We ran r2SCAN on HfHgAl in P2/m and found that its net magnetic moment is 0.00 μB/formula unit.
We ran r²SCAN+U on clinopyroxene Ge2MnNaO6 and found that its net magnetic moment is 4.0 μB per formula unit.
When cubic BaCl2 in Fm-3m, cubic is calculated with r²SCAN+rVV10, the magnetic moment is 0.00 μB per formula unit.
We ran HSEsol on Ir3La in R-3m, rhombohedral and found that its magnetic moment is 0.00 μB per formula unit.
We ran r2SCAN on CsRh2Si2 in I4/mmm, tetragonal and found that its net moment per formula unit is 0.00 μB.
When LiPdPt6 in Fm-3m, cubic is calculated with r2SCAN, the total spin moment per formula unit is 0.00 μB.
When Ti6Co5Ir in Immm is calculated with SOGGA, the total spin moment is 4.77 μB/formula unit.
We ran r2SCAN on NaNb3O8 in Ibam, orthorhombic and found that its net moment is 0.00 μB/formula unit.
When N6W5 in P63/mcm, hexagonal is calculated with r²SCAN+rVV10, the net moment is 0.00 μB/formula unit.
We ran r2SCAN on BiIrMg2Rh2 in P-3m1, trigonal and found that its total magnetic moment is 0.00 μB per formula unit.
We ran mBEEF on CaFeSn2 in Cmcm and found that its magnetic moment is 0.00 μB/formula unit.
We ran MVS on GdBr2I in Cmcm (remark: another spin order may be lower) and found that its net magnetic moment is 7.00 μB per formula unit.
When NpSi2 in I41/amd is calculated with r2SCAN, the magnetic moment per formula unit is 0.00 μB.
We ran r2SCAN on Co5Ir3 in C2/c, monoclinic and found that its total spin moment per formula unit is 10.82 μB.
We ran optPBE-vdW on FeNi4PdSb in P4/mmm, tetragonal and found that its net magnetic moment per formula unit is 0.00 μB.
We ran r2SCAN on As3Cd2NSn2 in C2, monoclinic and found that its magnetic moment is 0.00 μB/formula unit.
When MnCrVO4 in Imma is calculated with r2SCAN, the magnetic moment per formula unit is 3.00 μB.
When InMgSc in P63/mmc, hexagonal is calculated with PBEsol, the net moment per formula unit is 0.00 μB.
When BaBi2Nb2O9 in Fmm2 is calculated with HSE06, the magnetic moment is 0.00 μB per formula unit.
When Co4PtRh3 in R3m is calculated with PBEsol (remark: another spin order may be lower), the net moment per formula unit is 7.63 μB.
We ran r2SCAN on InPd3Si4 in R-3m, rhombohedral and found that its magnetic moment is 0.00 μB per formula unit.
We ran r²SCAN+U+rVV10 on Cl12Fe3Rb4 in I4/mmm, tetragonal and found that its total spin moment is 0.00 μB per formula unit.
When CNRbS in Cm, monoclinic is calculated with r²SCAN+rVV10, the magnetic moment is 0.00 μB per formula unit.
We ran HSE06 on B2O6PbSn in R-3, rhombohedral and found that its total spin moment is 0.00 μB per formula unit.
When Ca4InO5 in I4/m, tetragonal is calculated with r²SCAN+rVV10, the magnetic moment is 0.00 μB per formula unit.
We ran r2SCAN on Cu3Au-type GeMn3 and found that its net moment is 0.00 μB/formula unit.
We ran r2SCAN on Ag2Hg5V in I4/mmm, tetragonal (remark: another spin order may be lower) and found that its magnetic moment per formula unit is 3.29 μB.
When Mo2Si5 in I4/mmm is calculated with PBEsol, the total spin moment is 0.00 μB/formula unit.
When PaN in Fm-3m is calculated with r2SCAN, the magnetic moment is 0.00 μB/formula unit.
We ran TM on NdTlS2 in R-3m (remark: other calculations of this phase find no net moment) and found that its magnetic moment is 3.0 μB/formula unit.
When pyrite-type MnTe2 is calculated with vdW-DF3-opt2 (remark: in its own antiferromagnetic order), the magnetic moment is 0.00 μB per formula unit.
When Dy5Ga2Sn9 in Immm, orthorhombic is calculated with r2SCAN (remark: 4f moments left out), the total magnetic moment is 0.00 μB/formula unit.